ordered Hf0.5Ti0.5Se2 (P2/m, monoclinic) / optB86b-vdW / unit cell volume (6 atoms) 139.1 Å³
PtIn6Bi2 (P-62m, hexagonal) / r2SCAN+rVV10 / unit-cell volume 234.7 Å³ / number of formula units Z 1